Computed values

ZrCuSiAs-type LaZnAsO, Se dopant on an As site; r2SCAN with HSE06 band edges; (1+/0) thermodynamic transition level above the valence band edge 1.30 eV; (1+/0) thermodynamic transition level below the conduction band edge 0.01 eV
Nb$_2$SiTe$_4$ (space group P2$_1$/c), I dopant on a Te site, atomic position 4e: 0.12, 0.73, 0.88; r2SCAN+rVV10 with HSE06 band edges; (1+/0) thermodynamic transition level above the valence band edge 0.26 eV; (1+/0) thermodynamic transition level below the conduction band edge 0.12 eV
disodium triselenide (space group Pnma), As dopant on a Se site, on the 4c site with fractional coordinates (0.38, 0.25, 0.2); r2SCAN with HSE06 band edges; (1+/0) thermodynamic transition level above the valence band edge 0.28 eV; (1+/0) thermodynamic transition level below the conduction band edge 1.12 eV; (0/1-) thermodynamic transition level above the valence band edge 1.16 eV; (0/1-) thermodynamic transition level below the conduction band edge 0.24 eV
Sb4O4(SO4)(OH)2 (space group Pca21), H vacancy, site 4a at 0.14 -0.02 0.11; r2SCAN with HSE06 band edges (remark: further charges may be stable); (1+/1-) thermodynamic transition level above the valence band edge 1.25 eV; (1+/1-) thermodynamic transition level below the conduction band edge 3.40 eV